First-principles data

Within r2SCAN meta-GGA, S2Y3 (space group R-3c, rhombohedral) is found to have an E_hull of 69 meV atom⁻¹, an E_coh of 5.41 eV per atom, a DOS(EF) of 0.51 per eV per atom, a γ_band of 6.00 mJ/(mol K²) and a calculated density of 4.46 g/cm³.

Within r2SCAN meta-GGA, CoRhTi4 (space group P4/mmm, tetragonal) is found to have an E_hull of 13 meV atom⁻¹, an E_coh of 5.27 eV per atom, a DOS(EF) of 0.60 per eV per atom, a γ_band of 8.52 mJ/(mol K²) and a calculated density of 6.60 g/cm³.